At the DFT-r2SCAN level, hcp Eu shows a largest spin moment within a sphere of 7.36 μB. In the lab, Eu (bcc, Im-3m) shows an ordered moment of 5.9 μB (for Eu, helicoidal structure). At the r²SCAN+rVV10 level, Tl3Pu2SbSe6 (space group C2/m) shows a largest spin moment within a sphere of 4.83 μB. At the r²SCAN+rVV10 level, RbLiTcBr6 (space group P-31c) shows a largest spin moment within a sphere of 2.19 μB. According to DFT-r2SCAN, LaVSi (space group P4/nmm) has a largest spin moment within a sphere of 0.10 μB. According to r²SCAN+U, messelite Ca2Fe(PO4)2·2H2O has a largest spin moment within a sphere of 3.52 μB. According to DFT-r2SCAN, VCr5Ir6 (space group Immm) has a largest spin moment within a sphere of 2.71 μB. At the DFT-r2SCAN level, Zr2Co5GaB2 (space group P4/mbm) shows a largest spin moment within a sphere of 0.71 μB and a best other order less best altermagnet of -19 meV per magnetic atom. At the r²SCAN+U level, MgVSi2O6 (space group C2/c) shows a largest spin moment within a sphere of 2.27 μB. According to r²SCAN+U, Sr2NiIrO6 (space group P21/c) has a largest spin moment within a sphere of 1.71 μB and a best other order less best altermagnet of -6.4 meV per magnetic atom. At the r²SCAN+U+rVV10 level, CsTlCuCl4 (space group P21/m) shows a largest spin moment within a sphere of 0.59 μB. At the r²SCAN+U level, Bi3Cu2Sb3O14 (space group C2/m) shows a largest spin moment within a sphere of 0.76 μB. According to r²SCAN+rVV10, CsUIrS3 (space group Cmcm) has a largest spin moment within a sphere of 1.39 μB. At the DFT-r2SCAN level, Ba4MgIr3O12 (space group R-3m) shows a largest spin moment within a sphere of 0.65 μB. At the DFT-r2SCAN level, NaF2 (space group Immm) shows a largest spin moment within a sphere of 0.43 μB. According to r²SCAN+U, NiTiTaO6 (space group P42nm) has a largest spin moment within a sphere of 1.05 μB and a best other order less best altermagnet of -17 meV per magnetic atom. According to r²SCAN+U, La2MgVO6 (space group P21/c) has a largest spin moment within a sphere of 0.77 μB and a best other order less best altermagnet of -2.5 meV per magnetic atom.